First-principles data

Task: estimate the DFT-r2SCAN result for rhombohedral Ti₃RuS₆ (R3̄, #148).
Answer: electrons per atom (filled shells, Ti 3d) 2.8, band centre from the Fermi level (filled shells, Ti 3d) -3.27 eV, electrons per atom (filled shells, Ru 4d) 7.0, band centre from the Fermi level (filled shells, Ru 4d) -2.77 eV, electrons per atom (filled shells, S 3p) 4.5 and band centre from the Fermi level (filled shells, S 3p) -4.23 eV

Q: What does r2SCAN+rVV10 give for BaAl2Te4 (Cccm)?
A: The electron mass (along a) is 0.31 m_e, the electron mass (along c) is 0.34 m_e and the electron mass (along b) is 0.36 m_e.

Task: estimate the r2SCAN+rVV10 result for monoclinic C₄H₉B₅La₂O₁₅ (Cc, #9).
Answer: bulk modulus 51 GPa

Q: What does DFT-HSE06 give for a C interstitial defect (Cᵢ) in glassy HfSiNO (atomic ratio Hf:Si:N:O = 18.2:18.2:18.2:45.5) (mean value for the sites sampled) (remark: this method failed its lab check in oxides; a learned potential made the glass; often metastable)?
A: The transition level above valence band (-2/-3) is 4.44 eV, the transition level below conduction band (-2/-3) is -0.06 eV, the transition level above valence band (+1/-1) is 2.44 eV and the transition level below conduction band (+1/-1) is 1.94 eV.

Q: What does DFT-PBEsol give for a monoclinic In₃GaAs₂Sb₂(100) slab (C2/m, #12) (13.4 Å thick film)?
A: The surface energy is 0.50 J/m2.

Task: estimate the MACE-MPA-0 (machine-learned potential) result for a rhombohedral Sc₄RhPd₂Ga(101̄0) slab (R3̄m, #166) (6.7 Å thick film).
Answer: surface energy 1.30 J/m2

Q: What does DFT-r2SCAN give for monoclinic Ba₂BiO₄ (C2, #5)?
A: The largest longitudinal e is 0.20 C/m², the largest longitudinal d is 2.7 pC/N, the largest shear d is 3.3 pC/N, the size of hydrostatic d is 0.9 pC/N, the largest longitudinal g is 10.3 mV m/N and the largest thickness coupling k2 is 0.1 %.

Q: What does DFT-PBEsol give for the (001) surface of KAs (P212121) (11.5 Å film)?
A: The surface electron affinity is 1.14 eV.

Q: What does r2SCAN+rVV10 give for monoclinic TlLaBr₄ (C2/c, #15)?
A: The hole mass (along [101]) is 3.0 m_e, the hole mass (along b) is 3.4 m_e and the hole mass (at 10° from [10−1]) is 7.9 m_e.

Task: estimate the rev-vdW-DF2 result for tetragonal NbW₂Pd₃ (P4/mmm, #123).
Answer: density of states within about 0.2 eV of the Fermi level 0.667 states/eV per atom

Q: What does DFT-r2SCAN give for Ca on Si(110)?
A: The interface energy is -0.849 J/m².

Task: estimate the r2SCAN+rVV10 result for glassy Al-La-Zr-Hf-O-N (cation ratio Al:La:Zr:Hf = 47:28:19:6, N/(N+O) = 0.39) (remark: a learned potential made the glass).
Answer: density 5.148 g/cm³, Young's modulus 118.998 GPa, mean coordination of the cations 5.168, mean bond length 2.165 Å and formation energy -2.664 eV/atom

Task: estimate the DFT-r2SCAN result for a hexagonal cupric sulfide(101̄0) slab (terminated by Cu (out of Cu₃S) over Cu₂S (out of Cu₃S) and 4 S).
Answer: tensile surface stress averaged over directions 0.2 N/m

Q: What does DFT-HSE06 give for a (101) slab of orthorhombic vanadyl arsenate (VO(AsO₄)) (Pnma, #62) (terminated by O over V, from the bulk band edges)?
A: The surface electron affinity is 5.80 eV.

Q: What does r2SCAN+U give for brownmillerite-type Ca₂Cr₂O₅?
A: The mean Bader charge (Ca) is 1.58 e, the mean Bader charge (Cr) is 1.80 e and the mean Bader charge (O) is -1.35 e.

Q: What does DFT-HSE06 give for the (100) surface of Ti3Se (I-4) (10.1 Å film)?
A: The computed band gap is 0.00 eV.

Task: estimate the r2SCAN with HSE06 band edges result for Ba3W on amorphous Al2O3 (remark: a learned potential made the glass; doubtful).
Answer: hole barrier 5.064 eV

Q: What does r2SCAN+rVV10 give for CsLiAc2S4 (Cmcm)?
A: The nearest neighbours (Li–S) is 2.45 Å, the nearest neighbours (Ac–S) is 2.92 Å and the nearest neighbours (Cs–S) is 3.57 Å.

Q: What does DFT-PBEsol give for monoclinic CsLiMgO₂ (C2/m, #12)?
A: The volume is 15.0 Å³/atom.

Q: What does DFT-r2SCAN give for tetragonal PdPt₇Si₂ (I4/mmm, #139)?
A: The bulk modulus is 232 GPa.

Task: estimate the DFT-r2SCAN result for monoclinic MgCd₃HgO₅ (Cm, #8) (remark: doubtful: the cell and its end members may not have kept one structure).
Answer: energy of mixing from MgCd4O5 and MgHg4O5 in the I4/m structure 7.747 meV/atom

Task: estimate the r2SCAN shifted to the HSE06 gap result for Cd5ZnO6 (C2/m).
Answer: computed onset above band gap 1.40 eV, onset of direct absorption at 10 per μm 2.97 eV, direct absorption at 589 nm 0.15 per μm and efficiency of an ideal solar cell 0.5 μm thick by direct absorption 6.0 %

Q: What does DFT-r2SCAN give for tetragonal La₂ScMgO (P4/mmm, #123)?
A: The quadrupole coupling size (Sc) is 47.8 MHz, the highest NQR line (Sc) is 10.2 MHz, the field gradient Vzz (Mg) is 0.58 ×10²¹ V/m², the field gradient's asymmetry (Mg) is 0.00, the quadrupole coupling size (Mg) is 2.81 MHz and the highest NQR line (Mg) is 0.843 MHz.

Task: estimate the DFT-HSE06 result for monoclinic Li₃BiMnO₆ (C2, #5).
Answer: sizes of the largest moments within atomic spheres (Mn) 2.65 μB

Q: What does r2SCAN+rVV10 give for the P6₃mc CdS (0001)A/R3̄m Bi₂Se₃ (0001) interface?
A: The work of separation is 0.370 J/m², the shortest distance across is 2.99 Å and the interface dipole is 0.398 eV.

Q: What does DFT-HSE06 give for rhombohedral BaSrRu₂O₈ (R3̄, #148)?
A: The computed least direct gap is 2.62 eV.

Task: estimate the DFT-r2SCAN result for a (110) slab of cubic indium (In) (Fm3̄m, #225) (terminated by In over In).
Answer: work function 4.01 eV
Experiment gives In (I4/mmm) a work function of 4.09 eV (polycrystal, photoelectric effect).

Task: estimate the DFT-r2SCAN result for the (011) surface of Li3AuS2 (Ibam) (ending in half a plane of Li over S, from the bulk band edges).
Answer: surface electron affinity 2.82 eV

Task: estimate the DFT-HSE06 result for La2NiO4 (Cmce).
Answer: electronic permittivity 4.60, refractive index 2.15, birefringence 0.092, reflectance below the gap 0.133 and electronic polarisability 12.4 Å³ per formula unit

Task: estimate the DFT-r2SCAN result for beta-zirconium monosilicide (Cmcm, #63).
Answer: plasma energy 3.7 eV, root mean square Fermi speed 0.61 ×10⁶ m/s, coupling weighted logarithmic mean phonon energy 25 meV, coupling weighted root mean square phonon energy 30 meV, lambda times mean square phonon energy 150 meV² and phonon energy below which half of lambda lies 23 meV

Q: What does DFT-r2SCAN give for ZrNbGe (I4/mmm)?
A: The reflectance (450 nm) is 51 %, the reflectance (550 nm) is 56 %, the reflectance (633 nm) is 57 % and the reflectance (650 nm) is 56 %.

Task: estimate the HSE06+D3(BJ) result for triclinic C₅H₇N₁₁O₆ (P1̄, #2) (at 1 GPa) (remark: doubtful: the cell isn't fully relaxed).
Answer: electron effective mass 4.51 m_e